Calculated properties

P4/mbm V3B2(110) on R-3m RbNdS2(10-14) by r2SCAN+rVV10 → shortest distance across 2.35 Å, interface dipole 2.57 eV
Zn3RhLa2Ge4 [P-4m2] by DFT (r2SCAN) → interband ε2 (0.5 eV) 79, interband ε2 (0.75 eV) 51, interband ε2 (1 eV) 34, interband ε2 (1.25 eV) 30, interband ε2 (1.5 eV) 28, interband ε2 (2 eV) 23
MoWTi2Se8 [Imm2], lead on the titanium site (Pb_{Ti}), 1 in 4 by DFT-LDA → density of states within about 0.4 eV of the Fermi level 0.376 states/eV per atom
IrGeP [Pmn21] by r2SCAN + SOC (remark: The undoped crystal's own electrons and holes change the coefficient by 10 μV/K or more up to 10¹⁸ per cm³ at 300 K, up to 10¹⁹ at 600 K and up to 10²⁰ at 900 K, and the second set's often at heavier doping and lower temperature too. Those values hang on the gap, and on giving electrons and holes the same relaxation time. r2SCAN usually makes a gap too narrow. HSE06 gives these bands a gap of 0.45 eV) → undoped carriers of each sign (300 K) 5.5e+17 per cm³, undoped carriers of each sign (600 K) 9.8e+18 per cm³, undoped carriers of each sign (900 K) 4.4e+19 per cm³
MgSr2TeO6 [C2/m], valence-band holes by r2SCAN + SOC → Seebeck coefficient at 300 K (doping 1e+18 per cm³) 714 μV/K, Seebeck coefficient at 300 K (doping 1e+19 per cm³) 515 μV/K, Seebeck coefficient at 300 K (doping 1e+20 per cm³) 320 μV/K, Seebeck coefficient at 300 K (doping 1e+21 per cm³) 140 μV/K
IrSrGe3 [I4mm] by DFT (r2SCAN) → bulk modulus 95 GPa
Ba3Ge2P4 [C2/c] by r2SCAN+rVV10 → gap slope with pressure -38.1 meV/GPa, calculated gap slope with log volume 1.71 eV, calculated least direct gap slope with log volume 2.50 eV, hydrostatic bulk modulus 45.0 GPa
Hf2SiO [P63/mmc], +1.5% biaxial strain in the (0001) plane by DFT (PBEsol) → energy relative to the unstrained cell 3.975 meV/atom, mean in-plane stress, positive in tension 2.720 GPa
In3Au2 [P63/mmc] by DFT (r2SCAN) → mean Bader basin volume (Au) 25.7 Å³, mean Bader basin volume (In) 21.5 Å³
Hg2Ba [P6/mmm] by DFT (r2SCAN) → interband ε2 (3 eV) 8.2, interband ε2 (5 eV) 2.4
Pt3Zn on Si(001) by DFT (r2SCAN) → interface energy -1.38 J/m²
MnCo4Al3 [Pmmm] by DFT (r2SCAN) → volume 11.5 Å³/atom
Mg2FeTaO6 [P21/m] by r2SCAN+U → electron effective mass 14.00 m_e
Ir3Rh3Nb2 [Pmmm] by DFT (r2SCAN) → unscreened plasma energy of free electrons 5.50 eV, least unscreened plasma energy over polarisations 5.14 eV, lowest plasmon 9.59 eV, sunlight absorbed by an opaque piece 37 %, daylight through a 10 nm film 8 %, width of hyperbolic range 0.00 eV
RhKCs2Cl6 [Fm-3m], neutral cesium-on-potassium antisite defect (Cs_{K}), 40-atom cell by DD-RSH-CAM → calculated widest gap near the Fermi level 6.011 eV, calculated gap between filled and empty levels 6.011 eV
ZrTi2Ni3PdAs4 [Pm] by hybrid DFT (HSE06) → calculated band gap 0.00 eV